Calculated properties

According to r2SCAN+rVV10, P4/mmm Ba2Nb5O9(001) on Fm-3m CaSe(100) (remark: this method failed a lab check: work of separation) has an interface separation energy of 1.47 J m-2.
According to r2SCAN+rVV10, the Pnma PtSi(101)/Fdd2 Ag₂O₃(110) interface (remark: this method failed a lab check: work of separation) has an interface separation energy of 4.83 J m-2.
At the r2SCAN+rVV10 level, the Pnma Ni₂Si(100)/Fm3̄m Cu(110) interface, lattice match 2 shows an interface separation energy of 3.90 J m-2, a minimum distance across the interface d_min of 2.33 Å and a Φ(Ni₂Si) − Φ(Cu) of -0.0270 eV.
According to r2SCAN+rVV10, the I4/mmm Ba₄As₂O(001)/P2₁ HfZrO₄(001) [ferroelectric hafnia (100)] interface has an interface separation energy of 1.00 J m-2, a minimum distance across the interface d_min of 2.64 Å and an interfacial dipole energy of -1.57 eV.
At the r2SCAN+rVV10 level, the P3̄m1 PtS₂(0001)/P6₃/mmc WS₂(0001) interface shows an interface separation energy of 0.30 J m-2, a minimum distance across the interface d_min of 3.36 Å and an interfacial dipole energy of 0.09 eV.
According to r2SCAN+rVV10, Fm-3m GeTe(100) on P63/mmc Na3As(0001), fit 2 has an interface separation energy of 0.654 J m-2, a minimum distance across the interface d_min of 2.54 Å and an interfacial dipole energy of 2.10 eV.
According to r2SCAN+rVV10, an AgMg(110) coating on Ta-terminated TaB₂(0001) has a work of interfacial separation per unit area of 3.06 J m-2, a Wad (capped at 2γ_metal) of 2.18 J m-2, a Young contact angle θY of 0 ° and an interfacial spacing d of 2.43 Å.
At the r2SCAN+rVV10 level, the P6/mmm NbAu₂(101̄0)/P2₁2₁2₁ BaSiO₃(001) interface (remark: this method failed a lab check: work of separation) shows an interface separation energy of 1.99 J m-2.
According to r2SCAN+rVV10, the R3̄ CaPdF₆(011̄2)/Pnnm RuAs₂(010) interface has an interface separation energy of 1.19 J m-2, a minimum distance across the interface d_min of 1.76 Å and an interfacial dipole energy of 1.09 eV.
At the r2SCAN+rVV10 level, Pnma Sr2Si(100) on Pnma SrIn2O4(001) shows an interface separation energy of 1.23 J m-2, a minimum distance across the interface d_min of 2.29 Å and an interfacial dipole energy of -0.81 eV.
At the r2SCAN+rVV10 level, Pnma BiF3(010) on F-43m GaN(100) shows an interface separation energy of 2.85 J m-2, a minimum distance across the interface d_min of 1.89 Å and an interfacial dipole energy of -1.45 eV.
According to r2SCAN+rVV10, R32 Ni3Se2(01-12) on P4/mmm MnPt(001) has an interface separation energy of 2.24 J m-2, a minimum distance across the interface d_min of 2.42 Å and a Φ(Ni₃Se₂) − Φ(MnPt) of 0.389 eV.
According to r2SCAN+rVV10, the P3̄m1 La₂O₂S(0001)/F4̄3m InP(111)B interface has an interface separation energy of 1.09 J m-2, a minimum distance across the interface d_min of 1.67 Å and an interfacial dipole energy of -2.45 eV.
According to r2SCAN+rVV10, the P3̄m1 PtS₂(0001)/Fd3̄m Ge(111) interface has an interface separation energy of 0.67 J m-2, a minimum distance across the interface d_min of 2.51 Å and an interfacial dipole energy of 0.31 eV.
At the r2SCAN+rVV10 level, the Pbca PdSe₂(001)/Fm3̄m LiBr(100) interface shows an interface separation energy of 0.235 J m-2, a minimum distance across the interface d_min of 3.15 Å and an interfacial dipole energy of -0.0440 eV.
According to r2SCAN+rVV10, Cd(0001) on La2SiO5(−101) (X1 oxyorthosilicate structure) (remark: this method failed a lab check: a work of adhesion's change between two substrates) has a work of interfacial separation per unit area of 0.57 J m-2, a Wad (capped at 2γ_metal) of 0.57 J m-2 and a Young contact angle θY of 76 °.
According to r2SCAN+rVV10, the Pm3̄m Fe₄N(110)/P4̄3m Cu₃NbSe₄(110) interface (remark: this method failed a lab check: work of separation) has an interface separation energy of 1.65 J m-2.
According to r2SCAN+rVV10, Fm-3m SrCl2(111) on P63mc InN(11-20) has an interface separation energy of 0.653 J m-2, a minimum distance across the interface d_min of 2.59 Å and an interfacial dipole energy of 0.0908 eV.
At the r2SCAN+rVV10 level, the Cmcm BaPdS₂(110)/C2/m Ga₂O₃(100) interface shows an interface separation energy of 0.55 J m-2, a minimum distance across the interface d_min of 2.96 Å and an interfacial dipole energy of -0.59 eV.
At the r2SCAN+rVV10 level, the P4̄m2 InGaAs₂(001) [zincblende (100)]/Pm3̄m BaSnO₃(100) interface shows an interface separation energy of 1.44 J m-2, a minimum distance across the interface d_min of 1.85 Å and an interfacial dipole energy of -0.180 eV.
According to r2SCAN+rVV10, the P6₃/mmc Li₃P(101̄1)/P2₁/c HfO₂(101̄) interface has an interface separation energy of 1.88 J m-2, a minimum distance across the interface d_min of 1.80 Å and an interfacial dipole energy of -1.09 eV.
At the r2SCAN+rVV10 level, the P4/mmm TiAlN₂(001) [rock salt (100)]/Pnnm InS(100) interface (remark: this method failed a lab check: work of separation) shows an interface separation energy of 1.28 J m-2.
According to r2SCAN+rVV10, the P6₃/mmc Li₃As(101̄1)/F4̄3m GaN(100) interface, lattice match 2 has an interface separation energy of 2.56 J m-2, a minimum distance across the interface d_min of 1.84 Å and an interfacial dipole energy of -1.57 eV.
At the r2SCAN+rVV10 level, the Fm3̄m Ir₂P(100)/P4/mmm CoPt(001) interface shows an interface separation energy of 6.18 J m-2, a minimum distance across the interface d_min of 2.56 Å and a Φ(Ir₂P) − Φ(CoPt) of 0.70 eV.
According to r2SCAN+rVV10, Im-3m Mo(100) on I41/amd Mo2N(001) has an interface separation energy of 5.98 J m-2, a minimum distance across the interface d_min of 2.07 Å and a Φ(Mo) − Φ(Mo₂N) of 0.384 eV.
At the r2SCAN+rVV10 level, P63mc ZnO(11-20) on Pm-3m SrMnO3(100) shows an interface separation energy of 2.88 J m-2, a minimum distance across the interface d_min of 1.87 Å and an interfacial dipole energy of -0.707 eV.
According to r2SCAN+rVV10, I4/mmm Ba2ZrO4(001) on P-4m2 InGaAs2(001) [zincblende (100)] has an interface separation energy of 1.08 J m-2, a minimum distance across the interface d_min of 1.90 Å and an interfacial dipole energy of -2.92 eV.
At the r2SCAN+rVV10 level, the Pnnm InS(100)/Pnma GdScO₃(100) interface shows an interface separation energy of 0.64 J m-2, a minimum distance across the interface d_min of 2.12 Å and an interfacial dipole energy of 1.15 eV.
At the r2SCAN+rVV10 level, the Pm3̄m HoHg(100)/P4/nmm ZrSiSe(001) interface shows an interface separation energy of 2.35 J m-2, a minimum distance across the interface d_min of 2.84 Å and a Φ(HoHg) − Φ(ZrSiSe) of -1.48 eV.
At the r2SCAN+rVV10 level, the Pm3̄m RuAl(110)/P6/mmm CoSn(101̄0) interface shows an interface separation energy of 3.37 J m-2, a minimum distance across the interface d_min of 2.25 Å and a Φ(RuAl) − Φ(CoSn) of 0.48 eV.
At the r2SCAN+rVV10 level, the Fm3̄m SrS(100)/Fm3̄m RbH(100) interface shows an interface separation energy of 0.602 J m-2, a minimum distance across the interface d_min of 2.83 Å and an interfacial dipole energy of 1.82 eV.
According to r2SCAN+rVV10, Fm-3m PbS(111) on R-3 BiI3(0001) has an interface separation energy of 0.22 J m-2 and a minimum distance across the interface d_min of 3.64 Å.